{"compound": "Mg₂AlTaO₆", "space_group": "R3, no. 146", "system": "temperature: 300", "method": "Boltzmann equation in the hybrid HSE06", "Tr(κph)/3 at room temperature at the HSE06 level [W/m-K]": 8.6, "lowest principal lattice thermal conductivity (LTC) at room temperature from an HSE06 phonon BTE calculation [W/m-K]": 8.53, "anisotropy factor κ_lat(max)/κ_lat(min) at room temperature from the BTE with the HSE06 hybrid functional": 1.02, "mode-averaged relative phonon linewidth ⟨Γ/ω⟩ (HSE06 + BTE, 300 K) [%]": 1.49, "proportion of lattice thermal conductivity due to interband phonon tunnelling at room temperature (Boltzmann transport, HSE06) [%]": 4.42}
{"compound": "delafossite copper(I) gallium oxide", "system": "temperature: 300", "method": "Boltzmann equation in the hybrid HSE06", "Tr(κph)/3 at room temperature at the HSE06 level [W/m-K]": 30.9, "lowest principal lattice thermal conductivity (LTC) at room temperature from an HSE06 phonon BTE calculation [W/m-K]": 24.20, "anisotropy factor κ_lat(max)/κ_lat(min) at room temperature from the BTE with the HSE06 hybrid functional": 1.83, "mode-averaged relative phonon linewidth ⟨Γ/ω⟩ (HSE06 + BTE, 300 K) [%]": 1.53, "proportion of lattice thermal conductivity due to interband phonon tunnelling at room temperature (Boltzmann transport, HSE06) [%]": 0.52}